* RhNb5Te12 [C2/m]: r2SCAN+rVV10 E_hull 59 meV per atom, E_coh 4.35 eV per atom, DOS at EF 0.44 per eV per atom, bare electronic specific heat coefficient γ 18.5 mJ/(mol K²), theoretical density 7.11 g/cc, SOC-corrected formation energy -0.476 eV per atom
* Ti2Ni2InSb [I-42d]: r2SCAN meta-GGA S_vib at 50 K 11.4 J/(mol K), S_vib at 100 K 48.0 J/(mol K), S_vib at 200 K 122.4 J/(mol K), S_vib at 298 K 175.2 J/(mol K), S_vib at 600 K 275.4 J/(mol K), S_vib at 1000 K 351.0 J/(mol K)